compound	space group	method	cell volume V [Å³]	number of formula units Z	volume per atom [Å³]
WMoS4	P-3m1	PBE+D3(BJ)	208.1	2	17.34